Calculated properties

formula  symmetry  method  result
NiGaSbS₄  Pm, #6  r2SCAN+rVV10  unit cell volume (56 atoms) 1198 Å³
Mg₂Cd₄SeSTe₄  C2, #5  PBEsol0+SOC  unit cell volume (Z = 2) 656.2 Å³
BeCu₂SiSe₄  I4̄2m, #121  optPBE-vdW  conventional cell volume (16 atoms) 329.6 Å³
LaAu₃SnAl  P2/m, #10  PET-OMAD-S (machine-learned potential)  conventional cell volume 125.2 Å³; number of formula units Z 1
MoO₂  R3m, #160  SevenNet-0+D3(BJ) (machine-learned potential)  unit cell volume (hexagonal axes, Z = 3) 106.7 Å³
SrMgAu₂Ga₂  P3̄m1, #164  r2SCAN  unit cell volume 128.5 Å³; number of formula units Z 1; volume per atom 21.42 Å³
YCuO₃  Pbcm, #57  PBEsol  volume of the unit cell 238.0 Å³; number of atoms in the cell 20
GdAg₈In₇Te₁₂Se₄  P1, #1  r2SCAN+rVV10  conventional cell volume 1032 Å³; number of atoms in the cell 32
La₂Re₃O₉  Imma, #74  HSE06  unit cell volume 734.7 Å³; number of formula units Z 4; volume per atom 13.12 Å³
In  I4/mmm  vdW-DF-C09  unit cell volume (2 atoms) 52.81 Å³
Ba₃SiO₃  P4₂/mcm, #132  r2SCAN  unit cell volume (Z = 4) 616.0 Å³
D024 HfPd₃  -  PET-OMat-S (machine-learned potential)  unit cell volume (Z = 4) 257.7 Å³
MgPb₂SnTe₃S  Pm, #6  HSE06  unit cell volume 249.1 Å³; number of formula units Z 1
GdGaAl₃  Fmm2, #42  PBEsol  unit cell volume 383.8 Å³; number of formula units Z 4
TmTe  Fm-3m  r2SCAN  volume of the conventional unit cell (8 atoms) 222.0 Å³
GaCrSe3  P21/m  r2SCAN+rVV10  unit cell volume (Z = 2) 234.5 Å³; volume per atom 23.45 Å³
beta-quartz-type AlPO₄  -  PBEsol  volume of the unit cell (18 atoms) 258.8 Å³; volume per atom 14.38 Å³
Cu6CrO8  P-1  r2SCAN  volume of the conventional unit cell (15 atoms) 155.4 Å³; volume per atom 10.36 Å³
Ti2Ir4Ni2B  I4/mmm  BEEF-vdW  unit cell volume 238.7 Å³; number of formula units Z 2
BaSr  Pm3̄m, #221  r2SCAN  volume of the conventional unit cell 121.2 Å³; number of formula units Z 1
InPt₂Te₃  P3̄m1, #164  r2SCAN  volume of the unit cell (Z = 1) 144.7 Å³
Ni₂In₃  P3̄m1, #164  MACE-MPA-0 (machine-learned potential)  conventional cell volume 91.34 Å³; number of atoms in the cell 5
AlPbP  R3m, #160  SCAN+rVV10  unit cell volume (hexagonal axes, 18 atoms) 455.7 Å³
ZrTaN2  P63/mmc  r2SCAN  conventional cell volume 89.92 Å³; number of formula units Z 2; volume per atom 11.24 Å³